We ran r2SCAN on ordered Hf<sub>0.5</sub>Zr<sub>0.5</sub>N [No. 194] and found that its RMS Fermi velocity v<sub>F</sub>,rms is 4.83 10⁵ m/s, its plasma energy along the a direction is 1.39 eV, its plasma frequency along the b axis is 1.39 eV and its c-axis plasma energy ħω_p is 2.35 eV. We ran r2SCAN on Hf<sub>8</sub>RhPd<sub>3</sub> [No. 123] and found that its imaginary part of the dielectric constant due to interband transitions at 3 eV is 17 and its imaginary part of the dielectric constant due to interband transitions at 5 eV is 10. When Cl on O's site in Cu2O [Pn-3m] is calculated with HSE06 (remark: shallow levels aren't counted), the highest stable charge state q<sub>max</sub> is 1 e. We ran r2SCAN on Y2CuSi3 [Fmmm] and found that its partial DOS of Y 4d states at E<sub>F</sub> per eV and Y atom is 0.53, its partial DOS of Cu 3d states at E<sub>F</sub> per eV and Cu atom is 0.065 and its partial DOS of Si 3p states at E<sub>F</sub> per eV and Si atom is 0.094. We ran r²SCAN + SOC on holes in Ca2ZnWN4 [Pmn21] (remark: The holes are so heavy that they may hop rather than move in bands, which the calculation assumes) and found that its (PF/τ)_max (300 K) is 16 ×10¹⁰ W/(m K² s), its (PF/τ)_max (600 K) is 21 ×10¹⁰ W/(m K² s) and its (PF/τ)_max (900 K) is 23 ×10¹⁰ W/(m K² s). We ran r2SCAN on BiRu2O6 [P-31m] and found that its energy above the hull (EAH) is 28 meV per atom, its cohesive energy E<sub>c</sub> is 4.71 eV atom⁻¹, its calculated density is 7.31 g/cm3 and its formation energy E<sub>f</sub> calculated with spin–orbit coupling (SOC) is -1.110 eV atom⁻¹. When KDyS<sub>2</sub>(0001) on top of Si(110), lattice match 2 is calculated with r²SCAN+rVV10 with HSE06 band edges (remark: 4f levels left out), the VBO (KDyS<sub>2</sub> relative to Si) is 0.136 eV and the CBO (KDyS<sub>2</sub> relative to Si) is 2.18 eV. We ran r2SCAN on AgAl(SeO<sub>3</sub>)<sub>2</sub> [No. 33] and found that its average electron effective mass is 1.20 m_0. When C15H15F2NO3 [P-1] is calculated with r²SCAN+rVV10, the C 2p orbital occupancy per atom is 2.7, the VBM-referenced center of mass of the occupied C 2p partial DOS is -5.41 eV, the H 1s orbital occupancy per atom is 0.7, the VBM-referenced center of mass of the occupied H 1s partial DOS is -5.63 eV, the O 2p orbital occupancy per atom is 4.4 and the VBM-referenced center of mass of the occupied O 2p partial DOS is -4.05 eV. When a neutral Zn interstitial in LaZnSi [P63/mmc] (24-atom cell) is calculated with PBEsol, the average DOS within approximately ±0.4 eV of the Fermi level is 0.472 states/eV per atom. We ran r2SCAN on ZnIn<sub>2</sub>SnP<sub>4</sub> [No. 121] and found that its dimensionless Fröhlich coupling strength for electrons is 0.112, its conduction-band polaron binding energy is 4.6 meV, its electron polaron mass is 0.092 m_0, its Fröhlich coupling constant α for holes is 0.249, its polaron binding energy for holes is 10 meV and its average LO phonon energy is 41 meV. We ran r²SCAN with HSE06 band edges on a nitrogen-site vacancy in 4H-aluminum nitride [No. 186] (position 2a, x/a = 0, y/b = 0, z/c = 0.31) and found that its (+3/+2) triple donor level above the valence band is 0.77 eV, its (+3/+2) triple donor level below the conduction band is 4.54 eV, its (+2/+1) double donor level above the valence band is 1.09 eV, its (+2/+1) double donor level below the conduction band is 4.22 eV, its (+1/0) donor level above the valence band is 4.14 eV and its (+1/0) donor level below the conduction band is 1.17 eV.